First-principles data

With r2SCAN, we obtain for CuAl₃P₂Se₂ (space group P-4m2, #115) (at 300 K) a median speed (heat carriers along the best direction) of 2.3 km/s and a median lifetime (heat carriers along the best direction) of 15 ps.
Calculations on PbFeGe₃O₇(OH)₂·H₂O (space group P2₁/m, #11) (at 300 K) with r2SCAN+U yield a median speed (heat carriers) of 2.4 km/s.